Calculated properties

BiHBrI (P3m1) by SevenNet-0+D3(BJ) (machine-learned potential) -> volume of the conventional unit cell (Z = 4) 398.1 Å³
N2SeS2O2 (No. 15) by r²SCAN+D3(BJ) -> volume of the conventional unit cell 487.1 Å³, number of formula units Z 4
CsCl (No. 187) by r²SCAN+rVV10 -> volume of the conventional unit cell 413.5 Å³, number of atoms in the cell 10
InTe (No. 71) by DFT (r2SCAN) -> volume of the conventional unit cell 241.2 Å³, number of atoms in the cell 8, volume per atom 30.14 Å³
NaAg2PoF (No. 123) by PET-MAD-S 1.6 (machine-learned potential) -> volume of the conventional unit cell 103.9 Å³, number of atoms in the cell 5
IrPdNi2Si2Ge2 (No. 6) by DFT (r2SCAN) -> volume of the conventional unit cell 111.7 Å³, number of formula units Z 1
BaAg8 (No. 127) by DFT (r2SCAN) -> volume of the conventional unit cell 807.8 Å³, number of formula units Z 4
CsTl(IO3)2 (R3m) by DFT (r2SCAN) -> volume of the conventional unit cell (hexagonal axes) 588.9 Å³, number of formula units Z 3
TiO2 (No. 152) by LDA+U -> volume of the conventional unit cell 181.6 Å³, number of formula units Z 3, volume per atom 20.17 Å³
Au2O(SeO3)2 (No. 32) by r²SCAN+rVV10 -> volume of the conventional unit cell (Z = 2) 313.7 Å³, volume per atom 14.26 Å³
YMgTiN3 (No. 62) by DFT (r2SCAN) -> volume of the conventional unit cell (24 atoms) 324.2 Å³
SbTaS4 (No. 187) by rVV10 -> volume of the conventional unit cell 130.9 Å³, number of formula units Z 1, volume per atom 21.82 Å³
NaLiBeCl4 (Ama2) by DFT (PBE) -> volume of the conventional unit cell (Z = 4) 632.0 Å³
CdIn2SnP4 (No. 82) by HSE06+D3 -> volume of the conventional unit cell 393.6 Å³, number of formula units Z 2, volume per atom 24.60 Å³
Ga2Al (No. 139) by PET-OMat-S (machine-learned potential) -> volume of the conventional unit cell 109.0 Å³, number of atoms in the cell 6
Ba2Pt6GeAs (No. 166) by PET-MAD-S 1.6 (machine-learned potential) -> volume of the conventional unit cell (hexagonal axes) 651.5 Å³, number of formula units Z 3
Ga5Al2N5P2 (No. 8) by PET-MAD-S 1.6 (machine-learned potential) -> volume of the conventional unit cell (28 atoms) 371.6 Å³
Cd2BiAsS6 (No. 149) by PET-MAD-S 1.6 (machine-learned potential) -> volume of the conventional unit cell (Z = 1) 251.6 Å³
Te2SeSO8 (No. 8) by DFT (r2SCAN) -> volume of the conventional unit cell (24 atoms) 365.5 Å³, volume per atom 15.23 Å³
C14H10N4S4 (C2/m) by rVV10 -> volume of the conventional unit cell (64 atoms) 705.5 Å³
TlInClBr (No. 99) by DFT (PBE) -> volume of the conventional unit cell 126.1 Å³, number of formula units Z 1
Na2O2 (No. 189) by DFT (r2SCAN) -> volume of the conventional unit cell (12 atoms) 145.6 Å³
Na2TaNbO6 (P4/m) by MACE-MPA-0+D3(BJ) (machine-learned potential) -> volume of the conventional unit cell 121.0 Å³, number of formula units Z 1
GaO (No. 216) by PBEsol+D3 -> volume of the conventional unit cell (8 atoms) 108.1 Å³